DFT results

Boltzmann equation in PET-MAD, on a structure that the potential relaxed and DFT didn't run on HfO2 in Pbcn, temperature: 300, grain: 20 finished: relative coherence contribution to the lattice thermal conductivity at 300 K (BTE, machine-learned potential) = 3.00 %, four-phonon scattering fraction for heat-carrying phonons at 300 K (BTE, MLIP) = 3.0 %, phonon mean free path at 50% cumulative lattice thermal conductivity at 300 K (BTE, machine-learning potential) = 36.2 nm, phonon thermal conductivity along a at 300 K from the BTE with MLIP force constants = 14.46 W/m-K, b-axis lattice thermal conductivity at 300 K (machine-learned interatomic potential, phonon BTE) = 8.76 W/m-K, κL along c at 300 K (MLIP-BTE) = 14.43 W/m-K; vs experimental value: HfO2 (phase not stated): thermal conductivity 1.14 W/(m K) (298 to 698 K), thermal conductivity 1.67 W/(m K) (311 K)
Boltzmann equation in PET-MAD, on a structure that the potential relaxed and DFT didn't run on GaAlTeO₆ in Cmmm, temperature: 300 finished: relative coherence contribution to the lattice thermal conductivity at 300 K (BTE, machine-learned potential) = 1.70 %, four-phonon scattering fraction for heat-carrying phonons at 300 K (BTE, MLIP) = 2.7 %, phonon mean free path at 50% cumulative lattice thermal conductivity at 300 K (BTE, machine-learning potential) = 66.2 nm, phonon thermal conductivity along a at 300 K from the BTE with MLIP force constants = 22.87 W/m-K, b-axis lattice thermal conductivity at 300 K (machine-learned interatomic potential, phonon BTE) = 21.24 W/m-K, κL along c at 300 K (MLIP-BTE) = 26.00 W/m-K
Boltzmann equation in PET-MAD, on a structure that the potential relaxed and DFT didn't run on YSi₈O in R-3m, temperature: 300 finished: relative coherence contribution to the lattice thermal conductivity at 300 K (BTE, machine-learned potential) = 2.60 %, four-phonon scattering fraction for heat-carrying phonons at 300 K (BTE, MLIP) = 6.5 %, phonon mean free path at 50% cumulative lattice thermal conductivity at 300 K (BTE, machine-learning potential) = 61.8 nm, phonon thermal conductivity along a at 300 K from the BTE with MLIP force constants = 38.11 W/m-K, b-axis lattice thermal conductivity at 300 K (machine-learned interatomic potential, phonon BTE) = 38.11 W/m-K, κL along c at 300 K (MLIP-BTE) = 12.73 W/m-K
Boltzmann equation in PET-MAD, on a structure that the potential relaxed and DFT didn't run on Tl₂Pb₂In₁₀SnTe₁₉ in C2, temperature: 300 finished: relative coherence contribution to the lattice thermal conductivity at 300 K (BTE, machine-learned potential) = 31.32 %, four-phonon scattering fraction for heat-carrying phonons at 300 K (BTE, MLIP) = 11.4 %, phonon mean free path at 50% cumulative lattice thermal conductivity at 300 K (BTE, machine-learning potential) = 29.6 nm, phonon thermal conductivity along a at 300 K from the BTE with MLIP force constants = 0.27 W/m-K, b-axis lattice thermal conductivity at 300 K (machine-learned interatomic potential, phonon BTE) = 0.22 W/m-K, κL along c at 300 K (MLIP-BTE) = 0.24 W/m-K